First-principles data

* MoS2Se2V (P3m1, No. 156): optB88-vdW (remark: another spin order may be lower) net moment per formula unit 0.78 μB
* tulameenite (CuFePt2): r2SCAN+rVV10 magnetic moment 0.00 μB per formula unit
* Na2CuCoF6 (P-1): r2SCAN magnetic moment per formula unit 0.00 μB
* As2BLi3Se8 (P-4, No. 81): r2SCAN net moment per formula unit 0.00 μB
* YbPO4 (I41/amd): rev-vdW-DF2 magnetic moment per formula unit 1.00 μB
* WAl4 (Cm): r2SCAN net moment 0.00 μB/formula unit
* HfVPd6 (P4/mmm): r2SCAN total spin moment per formula unit 1.63 μB
* Br2Cl5ScZr2 (C2, No. 5): r2SCAN+rVV10 total magnetic moment per formula unit 0.00 μB
* As3Co2La (I4/mmm, No. 139): r2SCAN+rVV10 (remark: the magnetic order is undecided) net magnetic moment 0.00 μB per formula unit
* Sn2IF3 (P-3m1): HSE06 magnetic moment 0.00 μB per formula unit
* ε-FeHO2: r2SCAN+U magnetic moment 0.00 μB per formula unit
* MnSnTaS6 (P3m1): r2SCAN (remark: another spin order may be lower) net moment 3.02 μB per formula unit
* KSbS2 (C2/c): HSEsol total spin moment 0.00 μB per formula unit
* half-Heusler CoSbV: r2SCAN net magnetic moment 1.00 μB per formula unit
* KO6RuSn2 (P4/mmm, No. 123): PBEsol (remark: another spin order may be lower) total magnetic moment 5.0 μB per formula unit
* GeOsZr (P-62m, No. 189): r2SCAN total spin moment 0.00 μB/formula unit
* ClFeMoSe4 (P4/nmm, No. 129): vdW-DF-C09 magnetic moment per formula unit 0.00 μB
* FeNaO2 (C2/m, No. 12): r2SCAN+rVV10 (remark: doubtful) total spin moment 0.00 μB/formula unit
* FePd4In5 (P4/mmm): r2SCAN (remark: another spin order may be lower) net moment per formula unit 2.28 μB
* Ti3Sn7O20 (Cmmm): HSE06 net moment 0.00 μB/formula unit
* As4Pt4Sr3 (Pmmm, No. 47): r2SCAN magnetic moment 0.00 μB/formula unit
* AlCo3Fe2 (P-3m1, No. 164): PBEsol net magnetic moment 9.78 μB per formula unit
* TaTe2 (R3m, No. 160): r2SCAN+rVV10 magnetic moment 0.00 μB per formula unit
* reedmergnerite (BNaO8Si3): r2SCAN net moment 0.00 μB/formula unit
* RhS4Ti2 (C2/m, No. 12): r2SCAN magnetic moment 0.00 μB per formula unit
* AlN8Zr6 (Fm-3m, No. 225): r2SCAN net moment per formula unit 0.00 μB
* BBe3CuS5 (C2221, No. 20): r2SCAN total magnetic moment per formula unit 0.00 μB
* BiCdNa3O5 (P-1, No. 2): r2SCAN magnetic moment per formula unit 0.00 μB
* CoFe14Ni (I4/mmm, No. 139): vdW-DF2 (remark: another spin order may be lower) magnetic moment per formula unit 36.79 μB
* Br3Gd3N2 (P21/m, No. 11): r2SCAN+rVV10 net moment 0.00 μB/formula unit
* CrPt2V (P4/mmm, No. 123): LDA (remark: doubtful; other calculations of this phase find no net moment) net magnetic moment 0.96 μB per formula unit
* AlNaSe2 (I4/mcm, No. 140): r2SCAN+rVV10 total spin moment 0.00 μB/formula unit